compound  space group  case  functional  remark  result
tetragonal Cs2SrYbAs2 (cesium strontium ytterbium arsenide)  P-4m2  -  r²SCAN+rVV10  -  occupied As 4s band center relative to the valence band maximum -10.26 eV; per-atom electron population of the occupied As(4p) states 4.5; occupied As 4p band center relative to the valence band maximum -2.21 eV
monoclinic Au2InTe3 (gold indium telluride)  Cc  at a temperature of 300 K  r²SCAN+rVV10  metallic, and in good metals electrons carry most of the heat; the lattice part leaves out scattering by electrons, so may be too high  κ_lat 0.89 W/(m K); lattice contribution to thermal conductivity in the isotopically pure limit 0.90 W/(m K); lattice thermal conductivity at a crystallite size of 100 nm 0.57 W/(m K); lattice component of thermal diffusivity 0.70 mm²/s; heat capacity at constant volume (Cv) 1.28 MJ/(m³ K); heat-capacity-weighted anharmonic phonon linewidth as a percentage of frequency 3.8